[HSE06] Rb4PuO4 in C2/m: theoretical band gap = 0.00 eV
[HSE06] manganese uranium oxide (MnUO4) in Imma: theoretical band gap = 1.95 eV
[GW (G0W0@HSE06)] magnesium silver aluminum telluride (Mg2AgAlTe4) in I-42m, biaxial ε_∥ = -0.5%, (100) plane: theoretical band gap = 3.18 eV
[SOGGA] ZnSiO3 in Pmma: theoretical band gap = 2.57 eV
[HSE06] K6ZnO4 in P63mc: theoretical band gap = 3.04 eV
[r2SCANh] yttrium carbide (Y4C3) in I-43d: theoretical band gap = 1.24 eV
[HSE06+D3] Sn12PoS23 in P1: theoretical band gap = 0.92 eV
[HSE06] BaPd2Ga intermetallic in P6_3/mmc, (11-20) face, film 8.8 angstroms in thickness: theoretical band gap = 0.00 eV